Formula, Symmetry, Functional, Result
Fe5 Ge2 Ti1 V2, No. 166, r2SCAN, "unit cell volume (hexagonal axes, Z = 3) 363.0 Å³; volume per atom 12.10 Å³"
Hf3 In4 O12, No. 2, HSE06, volume of the conventional unit cell (19 atoms) 232.9 Å³; volume per atom 12.26 Å³